Task: estimate the r2SCAN+U+rVV10 result for FeAuBr3Cl in P1.
Answer: largest spin moment within a sphere 3.80 μB

Q: What does DFT-r2SCAN give for FeNi4Ga in C2/m?
A: The largest spin moment within a sphere is 3.08 μB.

Q: What does DFT-r2SCAN give for K3LiIr2O9 in P6_3/mmc?
A: The largest spin moment within a sphere is 0.55 μB and the best other order less best altermagnet is -59 meV per magnetic atom.

Q: What does r2SCAN+U give for MgMnV2O6 in Cm?
A: The largest spin moment within a sphere is 3.95 μB.